DFT results

According to r2SCAN+U, Ca3MnO4 (C2/m) has a volume of the conventional unit cell (Z = 2) of 208.5 Å³.